* In₇P₂Sb₅ in R3m: PET-MAD-S 1.6+D3(BJ) (machine-learned potential) cell volume V (hexagonal axes) 1330 Å³, number of formula units Z 3
* α-W2C in P-3m1: PET-MAD-S 1.6 (machine-learned potential) cell volume V 37.37 Å³, number of atoms in the cell 3